First-principles data

1. MgPd₂Ga in I4/mmm, (114)-oriented surface, slab: large: BEEF-vdW, on RPBE's structures BEEF-vdW hydrogen adsorption energy E_ads -0.10 eV, E_ads of CO (BEEF-vdW) -0.57 eV, BEEF-vdW adsorption energy difference E_ads(H) − E_ads(CO) 0.47 eV